Computed values

[RPA@r²SCAN] Ag4PtPd3 (C222): energy relative to the composition-weighted average of PdAg and PtAg in their I41/amd forms = -7.923 meV per atom